With optPBE-vdW, we obtain for IrPdCuGa (F-43m, cubic) (at p = 5 GPa) a lowest zone-centre optic mode frequency (negative when imaginary) of 145.2 cm⁻¹.